Simulation summary

r2SCAN predicts that NbZn2 (space group Fd-3m) has a modulus of rigidity (G) of 96.5 GPa, a modulus of elasticity of 240 GPa, a Poisson's ratio (μ) of 0.24, a mass density of 8.41 g/cc, an inverse volume compressibility of 156 GPa and a universal elastic anisotropy index of 0.01.
r2SCAN+U predicts that trigonal Ba3SrFe2O9 (space group P-3m1, no. 164) has a modulus of rigidity (G) of 61.7 GPa, a modulus of elasticity of 153 GPa, a Poisson's ratio (μ) of 0.24, a mass density of 5.99 g/cc, an inverse volume compressibility of 93.4 GPa and a universal elastic anisotropy index of 0.39.